Simulation summary

r2SCAN+rVV10 with HSE06 band edges predicts that a H interstitial defect in tungsten sulfoselenide in P-6m2 (in the growth that favours it most) has a formation energy with Fermi level in mid gap of 1.38 eV.